DFT results

AlSbO4 (Cmmm); DFT-HSE06; total magnetic moment per formula unit 0.00 μB
W2CoIr3 (R-3m); DFT (LDA) (remark: not the ground state); total spin moment per formula unit 1.04 μB
FePd2Pt (Fmmm); DFT-r2SCAN (remark: another spin order may be lower); total spin moment per formula unit 4.25 μB
Cd2ZnTe3 (Imm2); DFT-r2SCAN; total spin moment 0.00 μB per formula unit
RbKVSeO5F (P21/c); DFT-r2SCAN; total magnetization per formula unit 0.00 μB
Mn3AlB4 (Pmmm); r²SCAN+rVV10 (remark: other calculations of this phase find no net moment); total moment μ_tot 6.73 μB per formula unit
KVO2 (P4/mmm); SCAN (remark: another spin order may be lower); total magnetic moment 2.0 μB/formula unit
LaBiMgSiO6 (P21); DFT-r2SCAN; net moment per formula unit 0.00 μB